1. cubic MgV4S8 [F-43m]: time-dependent r2SCAN main EELS peak energy (TDDFT) 21.8 eV